Simulation summary

orthorhombic titanium vanadium niobium oxide TiVNb2O8 [Immm]; PBEsol+SOC (remark: another spin order may be lower); magnetic moment 2.60 μB per formula unit
hexagonal Y2O2S [P-3m1]; HSE06 hybrid DFT; net moment per formula unit 0.00 μB